DFT results

We ran r2SCAN shifted to the HSE06 gap on Ba3WO6 in P1 and found that its onset of direct absorption at 1 per μm is 4.53 eV, its calculated onset above band gap is 0.16 eV, its onset of direct absorption at 10 per μm is 5.07 eV, its direct absorption at 589 nm is 0.00 per μm and its efficiency of an ideal solar cell 0.5 μm thick by direct absorption is 0.0 %.
When holes in Ca<sub>2</sub>H<sub>6</sub>Ru in Fm-3m, no. 225 is calculated with HSE06+SOC (remark: The holes are so heavy that they may hop rather than move in bands, which the calculation assumes), the highest power factor over relaxation time (300 K) is 8.4 ×10¹⁰ W/(m K² s), the highest power factor over relaxation time (600 K) is 7.2 ×10¹⁰ W/(m K² s) and the highest power factor over relaxation time (900 K) is 8.2 ×10¹⁰ W/(m K² s).